Simulation summary

r²SCAN predicts that AuCl (space group P42/ncm) has a volume of the conventional unit cell (8 atoms) of 209.6 Å³.